Calculated properties

Compound & Symmetry & System & Method & Remark & κL along a [W m⁻¹ K⁻¹] & κL along b [W m⁻¹ K⁻¹] & Lattice thermal conductivity along the c axis [W m⁻¹ K⁻¹] \\
\hline
ScZr3Sb2 & I4mm, no. 107 & evaluated at temperature T = 300 K & r2SCAN & metallic, and in good metals electrons carry most of the heat; the lattice part leaves out scattering by electrons, so may be too high & 13 & 13 & 5.3 \\